Task: estimate the r2SCAN meta-GGA result for ScHfNi2Al4 (Amm2).
Answer: shear modulus 85.7 GPa, Young's modulus (Y) 211 GPa, Poisson ratio (ν) 0.23, ρ 6.01 g/cm³, hydrostatic bulk modulus 130 GPa and A^U 0.56

Task: estimate the SevenNet-l3i5 (machine-learned potential) result for ordered Cd0.5Zn0.5Se (R3m) ((0001) in-plane biaxial strain of -1%).
Answer: strain energy 1.406 meV/atom and mean in-plane stress (negative in compression) -0.847 GPa

Task: estimate the HSE06 hybrid DFT result for a substitutional Mg impurity at the Hf site next to the O vacancy in o-HfO2 (Pca21).
Answer: pair binding energy for Fermi level in the middle of the gap (> 0 is attractive) 1.59 eV

Q: What does r2SCAN + spin-orbit coupling give for holes in ZnIn4P4S (R3m) (remark: The undoped crystal's own electrons and holes change the coefficient by 10 μV/K or more up to 10¹⁸ per cm³ at 900 K, and the second set's often at heavier doping and lower temperature too. Those values hang on the gap, and on giving electrons and holes the same relaxation time. r2SCAN usually makes a gap too narrow. HSE06 gives these bands a gap of 1.36 eV)?
A: The Seebeck coefficient α for a doping density of 1e+18/cm³ at 600 K is 576 uV/K, the Seebeck coefficient α for a doping density of 1e+19/cm³ at 600 K is 380 uV/K, the Seebeck coefficient α for a doping density of 1e+20/cm³ at 600 K is 192 uV/K and the Seebeck coefficient α for a doping density of 1e+21/cm³ at 600 K is 52 uV/K.